Calculated properties

- BaNiZn (space group P63/mmc, hexagonal): MACE-MPA-0 (machine-learned potential) volume of the conventional unit cell (Z = 2) 152.0 Å³
- CrB-type vanadium monoboride (space group Cmcm, orthorhombic): r²SCAN volume of the conventional unit cell (8 atoms) 71.76 Å³, volume per atom 8.970 Å³
- ScAl3B2N6 (space group Cm): GGA-PBEsol volume of the conventional unit cell 243.1 Å³, number of atoms in the cell 24
- CdAl2SiSe6 (space group C2, monoclinic): r²SCAN+rVV10 volume of the conventional unit cell 506.6 Å³, number of formula units Z 2
- Tl3Bi2InS6 (space group C2/m, monoclinic): r²SCAN+rVV10 volume of the conventional unit cell 619.0 Å³, number of formula units Z 2, volume per atom 25.79 Å³
- kesterite Cu2BeSnS4: r²SCAN volume of the conventional unit cell (Z = 2) 293.8 Å³
- MgPt2Co (space group C2/m, monoclinic): SOGGA volume of the conventional unit cell 110.6 Å³, number of atoms in the cell 8
- ScTiGe (space group P4/nmm, tetragonal): r²SCAN volume of the conventional unit cell (6 atoms) 111.7 Å³
- Zn(C2H7ON4)(PO4) (space group P21/c, monoclinic): r²SCAN+rVV10 volume of the conventional unit cell 696.0 Å³, number of formula units Z 4
- uzonite (tetraarsenic pentasulfide): MACE-MPA-0+D3(BJ) (machine-learned potential) volume of the conventional unit cell (Z = 2) 455.5 Å³
- Y3TiRu4 (space group P4/mmm, tetragonal): PET-OMat-S (machine-learned potential) volume of the conventional unit cell (Z = 1) 146.8 Å³, volume per atom 18.35 Å³
- W2Ta2Si7Ge (space group I4mm, tetragonal): AM05 volume of the conventional unit cell 334.5 Å³, number of formula units Z 2, volume per atom 13.94 Å³
- calcium dioxide (CaO2) (space group I41/amd, tetragonal): r²SCAN volume of the conventional unit cell (12 atoms) 201.4 Å³, volume per atom 16.79 Å³
- MgAl2Se4 (space group I-4): HSEsol volume of the conventional unit cell (14 atoms) 352.1 Å³, volume per atom 25.15 Å³
- Fe2Pd5Ni3 (space group C2/m, monoclinic): MACE-MPA-0 (machine-learned potential) volume of the conventional unit cell 271.4 Å³, number of formula units Z 2
- Th2P2Se (space group P-3m1): LDA+SOC volume of the conventional unit cell 122.6 Å³, number of formula units Z 1